| crystal | symmetry | method | result |
|---|---|---|---|
| PtSeS | P21/m, monoclinic | r2SCAN+rVV10 | average Bader charge of Pt 0.34 e; average Bader charge of Se -0.05 e; average Bader charge of S -0.29 e |
| Ti8RhPd3 | P4/mmm | r²SCAN | average Bader charge of Rh -1.62 e; average Bader charge of Pd -1.48 e |
| SrPF7 | P-1, triclinic | r²SCAN | average Bader charge of Sr 1.77 e; average Bader charge of P 4.01 e; average Bader charge of F -0.82 e |
| Tl2AsHSe4 | P1, triclinic | r2SCAN+rVV10 | average Bader charge of Tl 0.56 e; average Bader charge of As 0.55 e; average Bader charge of H -0.01 e; average Bader charge of Se -0.41 e |
| MgBi2O4 | P42/mbc, tetragonal | r²SCAN | average Bader charge of Bi 1.78 e; average Bader charge of Mg 1.76 e; average Bader charge of O -1.33 e |
| SrAgAu2Ge | Imm2 | r²SCAN | average Bader charge of Sr 1.49 e; average Bader charge of Ag -0.15 e; average Bader charge of Au -0.70 e; average Bader charge of Ge 0.07 e |
| TiVMoIr | F-43m | r²SCAN | average Bader charge of Ti 1.39 e; average Bader charge of V 1.04 e; average Bader charge of Mo -0.32 e; average Bader charge of Ir -2.11 e |
| TiNaRbBr6 | P312, trigonal | r2SCAN+rVV10 | average Bader charge of Rb 0.86 e; average Bader charge of Na 0.87 e; average Bader charge of Ti 1.97 e; average Bader charge of Br -0.62 e |
| In3MoTi4 | P4/mmm, tetragonal | r²SCAN | average Bader charge of Ti 0.97 e; average Bader charge of Mo -1.25 e; average Bader charge of In -0.87 e |
| MgMn2P2O8 | C2/c, monoclinic | r2SCAN+U | average Bader charge of Mg 1.79 e; average Bader charge of Mn 1.58 e; average Bader charge of P 3.87 e; average Bader charge of O -1.59 e |
| V2NbO6 | P1, triclinic | r2SCAN+U | average Bader charge of Nb 2.82 e; average Bader charge of V 2.10 e; average Bader charge of O -1.17 e |
| KCuS2O8 | P-1, triclinic | r²SCAN | average Bader charge of K 0.91 e; average Bader charge of Cu 1.41 e; average Bader charge of S 4.06 e; average Bader charge of O -1.30 e |